Mg6RhAg5 in Immm, no. 71 by r2SCAN → formation energy relative to the convex hull 10 meV/atom, cohesive energy (E_coh) 2.76 eV atom⁻¹, DOS at the Fermi level 0.31 per eV per atom, unrenormalized Sommerfeld coefficient γ0 8.8 mJ/(mol K²), crystal density 6.26 g/cm3
CaLaMgIn in F-43m, no. 216 by r2SCAN → formation energy relative to the convex hull 35 meV/atom, cohesive energy (E_coh) 2.95 eV atom⁻¹, DOS at the Fermi level 0.41 per eV per atom, unrenormalized Sommerfeld coefficient γ0 3.84 mJ/(mol K²), crystal density 4.39 g/cm3
Y2Pt6Ga in C2/m by r2SCAN → formation energy relative to the convex hull 0.0 meV/atom, cohesive energy (E_coh) 6.08 eV atom⁻¹, DOS at the Fermi level 0.47 per eV per atom, unrenormalized Sommerfeld coefficient γ0 9.90 mJ/(mol K²), crystal density 14.49 g/cm3, SOC-corrected formation energy -1.027 eV atom⁻¹
MgFe6Ge4 in R-3m, no. 166 by r2SCAN → formation energy relative to the convex hull 50 meV/atom, cohesive energy (E_coh) 4.16 eV atom⁻¹, DOS at the Fermi level 0.35 per eV per atom, unrenormalized Sommerfeld coefficient γ0 9.0 mJ/(mol K²), crystal density 7.24 g/cm3
YPt2GaGe in P4/nmm by r2SCAN → formation energy relative to the convex hull 57 meV/atom, cohesive energy (E_coh) 5.41 eV atom⁻¹, DOS at the Fermi level 0.45 per eV per atom, unrenormalized Sommerfeld coefficient γ0 5.30 mJ/(mol K²), crystal density 11.25 g/cm3, SOC-corrected formation energy -0.955 eV atom⁻¹
Zr2Ag in P4/nmm by r2SCAN → formation energy relative to the convex hull 65 meV/atom, cohesive energy (E_coh) 4.78 eV atom⁻¹, DOS at the Fermi level 1.03 per eV per atom, unrenormalized Sommerfeld coefficient γ0 7.26 mJ/(mol K²), crystal density 7.60 g/cm3
SrCu9Ga4 in I4/mcm by r2SCAN → formation energy relative to the convex hull 0.0 meV/atom, cohesive energy (E_coh) 3.65 eV atom⁻¹, DOS at the Fermi level 0.42 per eV per atom, unrenormalized Sommerfeld coefficient γ0 13.9 mJ/(mol K²), crystal density 7.74 g/cm3
Ba2Pt6BSb in R-3m by r2SCAN → formation energy relative to the convex hull 50 meV/atom, cohesive energy (E_coh) 5.39 eV atom⁻¹, DOS at the Fermi level 0.43 per eV per atom, unrenormalized Sommerfeld coefficient γ0 10.0 mJ/(mol K²), crystal density 12.8 g/cm3, SOC-corrected formation energy -0.654 eV atom⁻¹
TaCr2Pt8 in Immm by r2SCAN → formation energy relative to the convex hull 92 meV/atom, cohesive energy (E_coh) 5.93 eV atom⁻¹, DOS at the Fermi level 0.43 per eV per atom, unrenormalized Sommerfeld coefficient γ0 11.1 mJ/(mol K²), crystal density 17.59 g/cm3, SOC-corrected formation energy -0.414 eV atom⁻¹
Mg2Pd5Au in I4/mmm, no. 139 by r2SCAN → formation energy relative to the convex hull 13 meV/atom, cohesive energy (E_coh) 3.91 eV atom⁻¹, DOS at the Fermi level 0.81 per eV per atom, unrenormalized Sommerfeld coefficient γ0 15.28 mJ/(mol K²), crystal density 10.41 g/cm3, SOC-corrected formation energy -0.495 eV atom⁻¹
Mn2NiSb6 in P-31m, no. 162 by r2SCAN → formation energy relative to the convex hull 144 meV/atom, cohesive energy (E_coh) 2.97 eV atom⁻¹, DOS at the Fermi level 0.43 per eV per atom, unrenormalized Sommerfeld coefficient γ0 9.09 mJ/(mol K²), crystal density 7.11 g/cm3, SOC-corrected formation energy -0.033 eV atom⁻¹
BaCoAl4Si2 in P4/mmm, no. 123 by r2SCAN → formation energy relative to the convex hull 63 meV/atom, cohesive energy (E_coh) 4.15 eV atom⁻¹, DOS at the Fermi level 0.29 per eV per atom, unrenormalized Sommerfeld coefficient γ0 5.44 mJ/(mol K²), crystal density 4.09 g/cm3